Computed values

Mg2MnNbO6 [P1], evaluated at temperature T = 600 K | r2SCAN+U | ω at 50% κph accumulation: 83 1/cm | ω at 90% κph accumulation: 254 1/cm
CoAl2Cr3S8 [R3m], evaluated at temperature T = 600 K | r2SCAN | ω at 50% κph accumulation: 61 1/cm | ω at 90% κph accumulation: 143 1/cm
MgAl2TeO6 [C2/c], at 600 K | r2SCAN | ω at 50% κph accumulation: 69 1/cm | ω at 90% κph accumulation: 269 1/cm
TiSe5 [Cmcm], evaluated at temperature T = 300 K | r2SCAN+rVV10 | ω at 50% κph accumulation: 50 1/cm | ω at 90% κph accumulation: 118 1/cm